crystal & space group & theory & result \\
\hline
MgHf2N & R3m & GGA-PBEsol & unit cell volume (hexagonal axes) 202.7 Å³; number of atoms in the cell 12 \\
Th3P4-type La$_{3}$S$_{4}$ & - & LDA & volume of the conventional unit cell (28 atoms) 624.4 Å³ \\
scheelite-type ZrGeO$_{4}$ & - & GGA-PBEsol & cell volume V (24 atoms) 249.7 Å³ \\
ZrReS2Te2 & P-6m2 & rev-vdW-DF2 & unit-cell volume 136.0 Å³; number of formula units Z 1 \\